DFT results

Task: estimate the r²SCAN result for AlNi4Zr5 in #83.
Answer: phonon contribution to the entropy (T = 50 K) 31 J/(mol K), phonon contribution to the entropy (T = 100 K) 111 J/(mol K), phonon contribution to the entropy (T = 200 K) 247 J/(mol K), phonon contribution to the entropy (T = 298 K) 338 J/(mol K), phonon contribution to the entropy (T = 600 K) 507 J/(mol K) and phonon contribution to the entropy (T = 1000 K) 634 J/(mol K)

Q: What does r²SCAN give for Ni9Si2Sb in #123?
A: The E_hull is 27 meV/atom, the E_coh is 4.79 eV per atom, the total DOS at the Fermi energy is 0.33 per eV per atom, the unrenormalized Sommerfeld coefficient γ0 is 9.4 mJ/(mol K²), the crystal density is 8.79 g/cm³ and the formation energy E_f calculated with spin–orbit coupling (SOC) is -0.306 eV per atom.